Simulation summary

formula  space group  method  enthalpy of formation [eV per atom]
AgNi₂Pt₉  P4/mmm  DFT-r2SCAN  -0.05
K2LaInI6  R3  r2SCAN+rVV10  -1.43